* Al$_{10}$MgO$_{16}$ (space group R3m), at 300 K: r²SCAN κ$_{L}$ 26 W/m-K, κ$_{lat}$ without phonon-isotope scattering 26 W/m-K, lattice thermal conductivity at a grain size of 100 nm 13 W/m-K, lattice thermal diffusivity 9.0 mm²/s, isochoric heat capacity per unit volume 2.86 MJ/(m³ K), specific-heat-weighted anharmonic phonon linewidth in percent of frequency 0.81